[DFT (r2SCAN)] Ca2InGaS5 [Cmc21]: peak center of the strongest Raman line = 305 cm⁻¹, area percentage of the strongest Raman peak = 23, Raman scattering efficiency S of the strongest mode = 710 ×10⁻⁹ per cm per sr, spectrally integrated Raman efficiency (all bands) = 3100 ×10⁻⁹ per cm per sr, average electronic dielectric constant = 5.78
[DFT (r2SCAN)] rhombohedral Ba3W2O9 [R-3c, no. 167]: peak center of the strongest Raman line = 860 cm⁻¹, area percentage of the strongest Raman peak = 32, Raman scattering efficiency S of the strongest mode = 260 ×10⁻⁹ per cm per sr, spectrally integrated Raman efficiency (all bands) = 840 ×10⁻⁹ per cm per sr, average electronic dielectric constant = 3.91
[DFT (r2SCAN)] hexagonal Ba4Zn3F14 [P-62m, no. 189]: peak center of the strongest Raman line = 177 cm⁻¹, area percentage of the strongest Raman peak = 21, Raman scattering efficiency S of the strongest mode = 12 ×10⁻⁹ per cm per sr, spectrally integrated Raman efficiency (all bands) = 56 ×10⁻⁹ per cm per sr, average electronic dielectric constant = 2.41
[DFT (r2SCAN)] hcp Ti: peak center of the strongest Raman line = 147 cm⁻¹
[DFT (r2SCAN)] Tb3GaO6 [Cmc21]: peak center of the strongest Raman line = 646 cm⁻¹, average electronic dielectric constant = 3.90
[r2SCAN+rVV10 and r2SCAN] tetragonal ordered Mg0.25Zn0.75Te [I-42m, no. 121]: peak center of the strongest Raman line = 75 cm⁻¹, area percentage of the strongest Raman peak = 39, Raman scattering efficiency S of the strongest mode = 63 ×10⁻⁹ per cm per sr, spectrally integrated Raman efficiency (all bands) = 160 ×10⁻⁹ per cm per sr, average electronic dielectric constant = 6.99
[DFT (r2SCAN)] rhombohedral SrCaNF [R3m, no. 160]: peak center of the strongest Raman line = 294 cm⁻¹, area percentage of the strongest Raman peak = 78, Raman scattering efficiency S of the strongest mode = 1000 ×10⁻⁹ per cm per sr, spectrally integrated Raman efficiency (all bands) = 1300 ×10⁻⁹ per cm per sr, average electronic dielectric constant = 4.27
[r2SCAN+rVV10 and r2SCAN] monoclinic Ag2SiTe3 [Cc, no. 9]: peak center of the strongest Raman line = 52 cm⁻¹, area percentage of the strongest Raman peak = 17, Raman scattering efficiency S of the strongest mode = 14000 ×10⁻⁹ per cm per sr, spectrally integrated Raman efficiency (all bands) = 83000 ×10⁻⁹ per cm per sr, average electronic dielectric constant = 10.78
[DFT (r2SCAN)] Sr2LaBiO6 [P21/c]: peak center of the strongest Raman line = 625 cm⁻¹, area percentage of the strongest Raman peak = 60, Raman scattering efficiency S of the strongest mode = 1200 ×10⁻⁹ per cm per sr, spectrally integrated Raman efficiency (all bands) = 2000 ×10⁻⁹ per cm per sr, average electronic dielectric constant = 4.24
[DFT (r2SCAN)] tetragonal Li2B4O7 [I4_1cd, no. 110]: peak center of the strongest Raman line = 167 cm⁻¹, area percentage of the strongest Raman peak = 20, Raman scattering efficiency S of the strongest mode = 13 ×10⁻⁹ per cm per sr, spectrally integrated Raman efficiency (all bands) = 65 ×10⁻⁹ per cm per sr, average electronic dielectric constant = 2.51
[DFT (r2SCAN)] orthorhombic PbB4O7 [Pmn2_1, no. 31]: peak center of the strongest Raman line = 104 cm⁻¹, area percentage of the strongest Raman peak = 33, Raman scattering efficiency S of the strongest mode = 33 ×10⁻⁹ per cm per sr, spectrally integrated Raman efficiency (all bands) = 100 ×10⁻⁹ per cm per sr, average electronic dielectric constant = 3.70
[r2SCAN+rVV10 and r2SCAN] monoclinic CsC4O3SF9 [P2_1, no. 4]: peak center of the strongest Raman line = 1015 cm⁻¹, area percentage of the strongest Raman peak = 11, Raman scattering efficiency S of the strongest mode = 13 ×10⁻⁹ per cm per sr, spectrally integrated Raman efficiency (all bands) = 120 ×10⁻⁹ per cm per sr, average electronic dielectric constant = 2.05
[r2SCAN+rVV10 and r2SCAN] orthorhombic SrCaZnAs2 [Cmc2_1, no. 36]: peak center of the strongest Raman line = 108 cm⁻¹, area percentage of the strongest Raman peak = 16, Raman scattering efficiency S of the strongest mode = 580 ×10⁻⁹ per cm per sr, spectrally integrated Raman efficiency (all bands) = 3500 ×10⁻⁹ per cm per sr, average electronic dielectric constant = 9.12
[r2SCAN+rVV10 and r2SCAN] tetragonal ordered Cd0.5Zn0.5Se [I-42d, no. 122]: peak center of the strongest Raman line = 63 cm⁻¹, area percentage of the strongest Raman peak = 54, Raman scattering efficiency S of the strongest mode = 240 ×10⁻⁹ per cm per sr, spectrally integrated Raman efficiency (all bands) = 440 ×10⁻⁹ per cm per sr, average electronic dielectric constant = 6.49
[DFT (r2SCAN)] Ca3GeN3 [R-3]: peak center of the strongest Raman line = 652 cm⁻¹, area percentage of the strongest Raman peak = 34, Raman scattering efficiency S of the strongest mode = 6600 ×10⁻⁹ per cm per sr, spectrally integrated Raman efficiency (all bands) = 19000 ×10⁻⁹ per cm per sr, average electronic dielectric constant = 5.89
[DFT (r2SCAN)] monoclinic NaYMgWO6 [P2_1, no. 4]: peak center of the strongest Raman line = 864 cm⁻¹, area percentage of the strongest Raman peak = 36, Raman scattering efficiency S of the strongest mode = 260 ×10⁻⁹ per cm per sr, spectrally integrated Raman efficiency (all bands) = 710 ×10⁻⁹ per cm per sr, average electronic dielectric constant = 3.94
[DFT (r2SCAN)] tetragonal BaTb2PdO5 [P4/mbm, no. 127]: peak center of the strongest Raman line = 700 cm⁻¹, area percentage of the strongest Raman peak = 41, Raman scattering efficiency S of the strongest mode = 290 ×10⁻⁹ per cm per sr, spectrally integrated Raman efficiency (all bands) = 700 ×10⁻⁹ per cm per sr, average electronic dielectric constant = 5.12
[DFT (r2SCAN)] rhombohedral Mg2GaSbO6 [R3, no. 146]: peak center of the strongest Raman line = 718 cm⁻¹, area percentage of the strongest Raman peak = 48, Raman scattering efficiency S of the strongest mode = 130 ×10⁻⁹ per cm per sr, spectrally integrated Raman efficiency (all bands) = 260 ×10⁻⁹ per cm per sr, average electronic dielectric constant = 3.67